DFT results

When a sheet of SbBiSeTe2 (two layers, turned 180°, Te over Te) is calculated with PBE+D3, the interlayer binding energy of the bilayer is 0.206 J m⁻². When a two-dimensional crystal of InTe (bilayer, parallel stacking, Te over In) is calculated with PET-OMat-S+D3(BJ) (machine-learned potential), the interlayer binding energy of the bilayer is 0.305 J m⁻². We ran PET-OMat-S+D3(BJ) (machine-learned potential) on a two-dimensional crystal of MoSe₂ (bilayer, parallel stacking, Se over Mo) and found that its interlayer binding energy of the bilayer is 0.523 J m⁻². We ran PBE+D3(BJ) on a two-dimensional crystal of GaSeTeTl (bilayer, 180° twist, Te above a hollow site) and found that its interlayer binding energy of the bilayer is 0.335 J m⁻². When a two-dimensional crystal of BiSbSe₂Te (bilayer, parallel stacking, Se over Se) is calculated with PBEsol+D3 (remark: doubtful: it includes the strain energy of another functional's geometry), the interlayer binding energy of the bilayer is 0.222 J m⁻². When a two-dimensional crystal of STeW (bilayer, parallel stacking, S over W) is calculated with PBE+D3(BJ), the interlayer binding energy of the bilayer is 0.603 J m⁻².